Calculated properties

optB88-vdW predicts that Ba5YC6 [C2/m] has a density of states within about 0.4 eV of the Fermi energy of 1.115 states/eV per atom. r2SCAN gives baddeleyite (ZrO2) a B/G of 2.07, a speed of sound (longitudinal) of 7.34 km s⁻¹, a shear wave velocity of 3.98 km s⁻¹, a Debye-averaged speed of sound of 4.44 km s⁻¹, a Debye temp. of 581 K and a minimum lattice thermal conductivity κ_min of 1.6 W/m-K. Measurements on ZrO2 (phase not stated) find a longitudinal speed of sound of 7020 m/s (ceramic, sample density 5.70 g/cm3) and a transverse speed of sound of 3660 m/s, or 3.66 km/s (ceramic, sample density 5.70 g/cm3). BEEF-vdW gives an As_Mn center in MnAl [Pm-3m] (1-in-16 replacement) a density of states within about 0.4 eV of the Fermi energy of 0.861 states/eV per atom, a spin polarization P close to the Fermi level of -57.69 %, a net spin magnetisation per cell of 27.04 Bohr magnetons and a maximum spin magnetic moment on a single atom of 2.340 Bohr magnetons. r2SCAN gives La4CoCu [P2_1/m] an atomic volume of 28.7 Å3/atom. r2SCAN gives RbYS4 [P4/nbm] a ⟨V_Bader⟩(Rb) of 28.3 Å3, a ⟨V_Bader⟩(Y) of 14.3 Å3 and a ⟨V_Bader⟩(S) of 25.8 Å3. HSE06+SOC gives holes in Sr2CaMgSe4 [P2/m] a thermopower at 300 K for a doping level of 1e+18 cm⁻³ of 457 μV/K, a thermopower at 300 K for a doping level of 1e+19 cm⁻³ of 270 μV/K, a thermopower at 300 K for a doping level of 1e+20 cm⁻³ of 121 μV/K and a thermopower at 300 K for a doping level of 1e+21 cm⁻³ of 35 μV/K. r²SCAN+rVV10 predicts that Sr2Sb2Te [I4/mmm] has a real permittivity ε′ at 633 nm of -0.76 and an Im(ε) at 633 nm of 1.6. r²SCAN+rVV10 predicts that Er4Sb3 [I-43d] has a density of states at the Fermi energy of 0.88 per eV per atom.